DFT results

According to PBE, a sheet of Bi3SbSe6 (remark: doubtful) has an ionization potential (IP) of 5.72 eV.
At the r²SCAN level, B2FeMn2V2 in Pmmn, no. 59 shows a density ρ of 6.42 g/cc, a decomposition energy (negative if stable) of 34 meV atom⁻¹, an E_coh of 5.18 eV atom⁻¹ and a D(E_F) of 0.40 per eV per atom.